Simulation summary

The Cd_Ag defect in tetragonal ordered Ba0.5Sr0.5AgTeF (P4mm) was studied in r2SCAN with HSE06 band edges, where its no. of unpaired electrons for defect charge +1 equals 0.00, its no. of unpaired electrons for defect charge 0 equals 1 and its no. of unpaired electrons for defect charge -1 equals 0.00.

F on O's site in BaSn(PO4)2 (C2/m) (site 4i at 0.31 0 0.88) was studied in r2SCAN with HSE06 band edges, where its no. of unpaired electrons for defect charge +1 equals 0.00, its no. of unpaired electrons for defect charge 0 equals 1 and its no. of unpaired electrons for defect charge -1 equals 0.00.

Within r2SCAN with HSE06 band edges, the F_O defect in monoclinic Tm4O7BCl (P21/c) (site 4e at 0.08 0.62 0.59) is found to have a no. of unpaired electrons for defect charge +1 of 0.00, a no. of unpaired electrons for defect charge 0 of 1 and a no. of unpaired electrons for defect charge -1 of 0.00.

Bi on Sr's site in SrBi2Nb2O9 (Cmc21) was studied in r2SCAN with HSE06 band edges (remark: further charges may be stable), where its no. of unpaired electrons for defect charge +1 equals 0.00 and its no. of unpaired electrons for defect charge 0 equals 1.

Within r2SCAN with HSE06 band edges, the Cr_Y defect in orthorhombic YBO2Se (Cmc21) (remark: further charges may be stable) is found to have a no. of unpaired electrons for defect charge 0 of 3, a no. of unpaired electrons for defect charge -1 of 4 and a no. of unpaired electrons for defect charge -2 of 5.

Vanadium substituting for tin in rhombohedral PbSnTe2 (lead tin telluride) (R3m) was studied in r2SCAN+rVV10 with HSE06 band edges, where its no. of unpaired electrons for defect charge 0 equals 3.

The Al_Ti defect in monoclinic TiAs2O7 (titanium pyroarsenate) (C2/c) was studied in r2SCAN with HSE06 band edges (remark: further charges may be stable), where its no. of unpaired electrons for defect charge 0 equals 1 and its no. of unpaired electrons for defect charge -1 equals 0.00.

Within r2SCAN+rVV10 with HSE06 band edges, the Te_i defect in rhombohedral ordered Cd0.8Zn0.2Te (R3m) is found to have a no. of unpaired electrons for defect charge +1 of 1 and a no. of unpaired electrons for defect charge 0 of 0.00.

The Mg_In defect in orthorhombic perovskite praseodymium indate was studied in r2SCAN with HSE06 band edges, where its no. of unpaired electrons for defect charge +1 equals 0.00, its no. of unpaired electrons for defect charge 0 equals 1 and its no. of unpaired electrons for defect charge -1 equals 0.00.

The Ge_i defect in orthorhombic Ba2Ge (barium germanide) (Pnma) was studied in r2SCAN with HSE06 band edges (remark: further charges may be stable), where its no. of unpaired electrons for defect charge +1 equals 1 and its no. of unpaired electrons for defect charge -1 equals 1.

Within r2SCAN with HSE06 band edges, the Ti_Al defect in tetragonal Al2MgSiN4 (I-42m) (remark: further charges may be stable) is found to have a no. of unpaired electrons for defect charge +1 of 0.00 and a no. of unpaired electrons for defect charge 0 of 1.

Within r2SCAN+rVV10 with HSE06 band edges, the Al_Hf defect in 1T-hafnium disulfide (remark: further charges may be stable) is found to have a no. of unpaired electrons for defect charge 0 of 1 and a no. of unpaired electrons for defect charge -1 of 0.00.

Within r2SCAN+rVV10 with HSE06 band edges, the S_N defect in triclinic CuC3NH4I (P-1) is found to have a no. of unpaired electrons for defect charge +1 of 0.00, a no. of unpaired electrons for defect charge 0 of 1 and a no. of unpaired electrons for defect charge -1 of 0.00.

Cr on Zn's site in CdZnTe2 (R3m) was studied in r2SCAN+rVV10 with HSE06 band edges (remark: further charges may be stable), where its no. of unpaired electrons for defect charge +1 equals 3, its no. of unpaired electrons for defect charge 0 equals 4 and its no. of unpaired electrons for defect charge -1 equals 5.

The Al_As defect in alpha-aluminum arsenate was studied in r2SCAN with HSE06 band edges (remark: further charges may be stable), where its no. of unpaired electrons for defect charge 0 equals 2, its no. of unpaired electrons for defect charge -1 equals 1 and its no. of unpaired electrons for defect charge -2 equals 0.00.

Within r2SCAN+rVV10 with HSE06 band edges, the V_S defect in rhombohedral CsPrS2 (cesium praseodymium sulfide) (R-3m) (remark: further charges may be stable) is found to have a no. of unpaired electrons for defect charge +2 of 0.00 and a no. of unpaired electrons for defect charge +1 of 1.

N on O's site in BaLa2PtO5 (P4/mbm) (site 8k at 0.36 0.86 0.25) was studied in r2SCAN with HSE06 band edges, where its no. of unpaired electrons for defect charge +1 equals 2, its no. of unpaired electrons for defect charge 0 equals 1 and its no. of unpaired electrons for defect charge -1 equals 0.00.

Within r2SCAN with HSE06 band edges, the N_Se defect in monoclinic RuPSe (P21/c) is found to have a no. of unpaired electrons for defect charge 0 of 1 and a no. of unpaired electrons for defect charge -1 of 0.00.

Within r2SCAN+rVV10 with HSE06 band edges, the O_i defect in orthorhombic MoZnTeO6 (P21212) is found to have a no. of unpaired electrons for defect charge +2 of 0.00, a no. of unpaired electrons for defect charge +1 of 1, a no. of unpaired electrons for defect charge 0 of 0.00 and a no. of unpaired electrons for defect charge -2 of 0.00.

The Ba_Rb defect in orthorhombic RbMoO3(IO3) (rubidium molybdenyl iodate) (Pna21) was studied in r2SCAN with HSE06 band edges (remark: further charges may be stable), where its no. of unpaired electrons for defect charge +1 equals 0.00 and its no. of unpaired electrons for defect charge 0 equals 1.

Within r2SCAN with HSE06 band edges, the V_As defect in orthorhombic CoAsS (cobalt sulfarsenide) (Pmn21) (remark: further charges may be stable) is found to have a no. of unpaired electrons for defect charge -2 of 1.

Within r2SCAN with HSE06 band edges, interstitial H in scheelite-type YVO4 (I41/a) is found to have a no. of unpaired electrons for defect charge +1 of 0.00 and a no. of unpaired electrons for defect charge 0 of 1.

The Mg_In defect in rhombohedral In2C3N6 (R-3c) was studied in r2SCAN with HSE06 band edges (remark: further charges may be stable), where its no. of unpaired electrons for defect charge 0 equals 1 and its no. of unpaired electrons for defect charge -1 equals 0.00.

The Ta_Cu defect in tetragonal AgCu2TaSe4 (silver copper tantalum selenide) (P-42m) was studied in r2SCAN+rVV10 with HSE06 band edges, where its no. of unpaired electrons for defect charge +2 equals 0.00, its no. of unpaired electrons for defect charge +1 equals 1, its no. of unpaired electrons for defect charge 0 equals 0.00 and its no. of unpaired electrons for defect charge -1 equals 1.

Within r2SCAN with HSE06 band edges, the N_i defect in orthorhombic Zn2VN3 (zinc vanadium nitride) (Cmc21) is found to have a no. of unpaired electrons for defect charge +2 of 1, a no. of unpaired electrons for defect charge +1 of 0.00, a no. of unpaired electrons for defect charge 0 of 1 and a no. of unpaired electrons for defect charge -1 of 0.00.

The Eu_In defect in indium vanadate-V was studied in r2SCAN with HSE06 band edges (remark: further charges may be stable), where its no. of unpaired electrons for defect charge 0 equals 6 and its no. of unpaired electrons for defect charge -1 equals 7.

F on S's site in MoS2 (P63/mmc) was studied in r2SCAN+rVV10 with HSE06 band edges (remark: The perfect crystal gains by a distortion that a defect or a carrier set off in another calculation, so it is probably unstable at 0 K, and these numbers are for the undistorted form), where its no. of unpaired electrons for defect charge +1 equals 0.00, its no. of unpaired electrons for defect charge 0 equals 1 and its no. of unpaired electrons for defect charge -1 equals 0.00.

Within r2SCAN with HSE06 band edges, the Ge_C defect in orthorhombic Si2CN4 (Aea2) (remark: further charges may be stable) is found to have a no. of unpaired electrons for defect charge +1 of 1, a no. of unpaired electrons for defect charge 0 of 0.00, a no. of unpaired electrons for defect charge -1 of 1 and a no. of unpaired electrons for defect charge -2 of 0.00.

The Cu_In defect in tetragonal AgCuIn2S4 (silver copper indium sulfide) (I-42m) was studied in r2SCAN with HSE06 band edges, where its no. of unpaired electrons for defect charge 0 equals 2 and its no. of unpaired electrons for defect charge -1 equals 1.

The Cl_i defect in rhombohedral ordered Hg0.25Cd0.75Cl2 (R-3m) was studied in r2SCAN+rVV10 with HSE06 band edges, where its no. of unpaired electrons for defect charge +1 equals 0.00, its no. of unpaired electrons for defect charge 0 equals 1 and its no. of unpaired electrons for defect charge -1 equals 0.00.

Within r2SCAN with HSE06 band edges, interstitial Cu in antifluorite Na2S (Fm-3m) is found to have a no. of unpaired electrons for defect charge +2 of 1, a no. of unpaired electrons for defect charge +1 of 0.00 and a no. of unpaired electrons for defect charge -1 of 0.00.

The Ni_Mg defect in cubic ordered Mg0.25Hg0.75Te (P-43m) was studied in r2SCAN+rVV10 with HSE06 band edges, where its no. of unpaired electrons for defect charge +1 equals 3, its no. of unpaired electrons for defect charge 0 equals 2 and its no. of unpaired electrons for defect charge -1 equals 1.